{"compound": "Ca3Se2Te", "space_group": "P-3m1", "method": "PBEsol", "bulk modulus B0 [GPa]": 48}
{"compound": "Ca5CdPb3", "space_group": "P63/mcm", "method": "r2SCAN", "Cd 4d PDOS per atom integrated over occupied states": 10, "occupied Cd 4d band centre relative to EF [eV]": -9.09, "Pb 6s PDOS per atom integrated over occupied states": 1.8, "occupied Pb 6s band centre relative to EF [eV]": -8.30, "Pb 6p PDOS per atom integrated over occupied states": 4.1, "occupied Pb 6p band centre relative to EF [eV]": -1.36}
{"compound": "Y3ScO6", "space_group": "R-3", "method": "r2SCAN", "mean Bader effective charge QB of Y [e]": 2.21, "mean Bader effective charge QB of Sc [e]": 2.09, "mean Bader effective charge QB of O [e]": -1.45}
{"compound": "Cu2ZnSnSe3S", "space_group": "P1", "method": "r²SCAN + SOC", "depth of the split-off band below the valence-band maximum [eV]": 0.092, "magnitude of the valence-band spin splitting [meV]": 11, "linear spin-splitting coefficient for holes [eV Å]": 0.93, "conduction-electron spin splitting [meV]": 9, "k-linear conduction-band spin-splitting coefficient [eV Å]": 0.93}
{"compound": "CrAl", "space_group": "Fd-3m", "system": "(110)-plane biaxial strain: +3%", "method": "HSE06", "theoretical direct gap Eg,dir [eV]": 1.604, "maximum spin magnetic moment on a single atom [μ_B]": 3.120}
{"compound": "Ta3C", "space_group": "Cmcm", "method": "PET-OMat-S (machine-learned potential)", "GH [GPa]": 49.07, "Hill-averaged Young's modulus [GPa]": 137.6, "Poisson's ratio νH in the Hill approximation": 0.402, "speed of sound (longitudinal, polycrystalline) [km s⁻¹]": 4.359, "polycrystalline transverse sound velocity [km s⁻¹]": 1.763, "elastic-constant Debye temperature TD [K]": 243.2}
{"compound": "PbFe2HfO6(010) surface", "space_group": "Pmn21", "system": "11.1 Å thick film", "method": "HSE06", "remark": "not the ground state", "maximum spin magnetic moment on a single atom [μ_B]": 4.164}
{"compound": "AlVO3", "space_group": "R-3", "method": "r²SCAN+U+rVV10", "formation energy from the elements [eV/atom]": -2.9}
{"compound": "Al8Ta6O27F", "space_group": "P1", "method": "r2SCAN", "magnetic moment [μ_B/atom]": 0.0}
{"compound": "BaAu2GeSe3S", "space_group": "P1", "method": "r²SCAN and r²SCAN+rVV10", "remark": "signs depend on the cell's orientation", "electronic part of the linear electro-optic coefficient r21 [pm/V]": 2.39, "electronic part of the linear electro-optic coefficient r31 [pm/V]": -2.14, "electronic part of the linear electro-optic coefficient r62 [pm/V]": 2.04, "electronic part of the linear electro-optic coefficient r53 [pm/V]": -1.73, "electronic part of the linear electro-optic coefficient r12 [pm/V]": 0.79, "electronic part of the linear electro-optic coefficient r61 [pm/V]": 0.97}
{"compound": "VCu5Al2", "space_group": "P4/mmm", "method": "r2SCAN", "vanadium 3d density of states at the Fermi energy per eV per vanadium atom": 0.66, "copper 3d density of states at the Fermi energy per eV per copper atom": 0.052, "aluminum 3p density of states at the Fermi energy per eV per aluminum atom": 0.18}
{"compound": "silver orthophosphate", "space_group": "Pmn21", "system": "CB electrons", "method": "r²SCAN + SOC", "remark": "The undoped crystal's own electrons and holes change the coefficient by 10 μV/K or more up to 10¹⁸ per cm³ at 600 K and up to 10¹⁹ at 900 K, and the second set's often at heavier doping and lower temperature too. Those values hang on the gap, and on giving electrons and holes the same relaxation time. r2SCAN usually makes a gap too narrow. HSE06 gives these bands a gap of 1.85 eV", "(S²σ/τ)_max at T = 300 K [×10¹⁰ W/(m K² s)]": 2.7, "(S²σ/τ)_max at T = 600 K [×10¹⁰ W/(m K² s)]": 7.5, "(S²σ/τ)_max at T = 900 K [×10¹⁰ W/(m K² s)]": 14}
{"compound": "ordered SnS0.2Se0.6Te0.2", "space_group": "I4mm", "system": "+2% strain along the [001] axis, no transverse cell relaxation", "method": "AM05", "theoretical bandgap [eV]": 0.2}
{"compound": "glassy Nb2O5-doped Ta2O5 (23 mol% Nb2O5)", "method": "r2SCAN", "remark": "a learned potential made the glass", "static relative permittivity": 20.389}
{"compound": "Ge(110) deposited on Ba3V2O8(01-12)", "method": "r²SCAN+rVV10 with HSE06 band edges", "VBO (Ge − Ba3V2O8) [eV]": 4.26, "CBO (Ge − Ba3V2O8) [eV]": -0.41}
{"compound": "CaAl3(BO3)4", "space_group": "R32", "method": "HSE06", "theoretical bandgap [eV]": 0.3}
{"compound": "Li3YAu12", "space_group": "Im-3m", "method": "r2SCAN", "remark": "with spin-orbit coupling", "ΔE vs. competing phases [meV/atom]": 53}
{"compound": "CaO(100)/AlAs(110)", "method": "r²SCAN+rVV10", "work per unit area to separate the interface into two free surfaces [J m-2]": 0.754, "minimum distance across the interface d_min [angstrom]": 1.83, "dipole potential step across the interface [eV]": -2.88}
{"compound": "alpha-boron trioxide", "space_group": "P3121", "method": "HSE06", "theoretical minimum direct energy gap [eV]": 8.71}
{"compound": "PdPtSe4", "space_group": "P2/m", "method": "r²SCAN+rVV10", "CIELAB lightness L*": 81, "a*": -1, "b*": -2, "chroma in the CIE L*a*b* colour space": 2}
{"compound": "TlBaCu2Cl6", "space_group": "C2/c", "method": "r²SCAN+U+rVV10", "Cu-site Vzz [×10²¹ V/m²]": 3.36, "EFG asymmetry parameter η at the Cu site": 0.91, "magnitude of the Cu quadrupole coupling constant [MHz]": 17.9, "highest-frequency Cu NQR line [MHz]": 10.1}
{"compound": "Ba3In2Ge2", "space_group": "Immm", "method": "r2SCAN", "unscreened Drude plasma energy [eV]": 2.04, "smallest eigenvalue of the unscreened plasma frequency tensor [eV]": 0.65, "lowest plasmon frequency [eV]": 10.00, "interband transition threshold [eV]": 0.37, "percentage of solar radiation absorbed by an opaque slab [%]": 58, "light transmittance τv of a 10 nm layer [%]": 28}
{"compound": "glassy SiO2-Al2O3-HfO2 (molar ratio 49.4:23.5:27.2)", "method": "r²SCAN+rVV10", "remark": "a learned potential made the glass", "mass per unit volume [g cm⁻³]": 4.240, "elastic modulus [GPa]": 103.811, "average coordination number of the cations": 4.682, "average bond distance [angstrom]": 1.831, "formation energy [eV/atom]": -3.186}
{"compound": "ordered Ba0.75Ca0.25S", "space_group": "Cmmm", "method": "HSE06", "theoretical minimum direct energy gap [eV]": 3.07, "bandgap calculated with spin–orbit coupling (SOC) [eV]": 2.98}
{"compound": "Pb4Se3Te", "system": "sheet", "method": "HSEsol", "remark": "doubtful", "hole conductivity effective mass (directional harmonic mean) [m_0]": 0.124}
{"compound": "Cs2Mg3H8", "space_group": "C2/m", "method": "r2SCAN", "me* at 12° from [10−1] [m_0]": 0.44, "electron effective mass in a direction tilted 30 degrees from the perpendicular to the ab plane [m_0]": 0.57, "electron effective mass along the b axis [m_0]": 0.61}
{"compound": "EuTiN2", "space_group": "Pmmn", "method": "r2SCAN", "optical reflectivity R at 450 nm [%]": 30, "optical reflectivity R at 550 nm [%]": 26, "optical reflectivity R at 633 nm [%]": 23, "optical reflectivity R at 650 nm [%]": 23}
{"compound": "murdochite-type Ni6MnO8", "method": "r²SCAN+U", "shortest Mn–O distance [angstrom]": 1.91, "shortest Ni–O distance [angstrom]": 2.08}
{"compound": "Cd(BF4)2", "space_group": "C2/c", "method": "r2SCAN", "energy spacing of the two uppermost valence bands [eV]": 0.00}
{"compound": "AgMg2AlSe4", "space_group": "Pmn21", "method": "HSE06", "theoretical bandgap [eV]": 3.0}
{"compound": "C19H16ClNO", "space_group": "P-1", "method": "r²SCAN+rVV10", "V/N [Å³/atom]": 10}
{"compound": "La2AuO4", "space_group": "I4/mmm", "method": "r2SCAN", "La-site Vzz [×10²¹ V/m²]": 5.66, "EFG asymmetry parameter η at the La site": 0.00, "magnitude of the La quadrupole coupling constant [MHz]": 28.2, "highest-frequency La NQR line [MHz]": 6.04}